Computed values

Crystal, Symmetry, Theory, Average electronic dielectric constant
CdZn2O3, Cc, r2SCAN meta-GGA, 5.57
InS, I4/mmm, r2SCAN meta-GGA, 11.30